Simulation summary

Re3Fe2Co3 intermetallic (Pm) by HISS (remark: another spin order may be lower) → magnetic moment 5.03 μB per formula unit
Sc31IrAg32 intermetallic (Im-3m) by r2SCAN meta-GGA → magnetic moment 0.00 μB/formula unit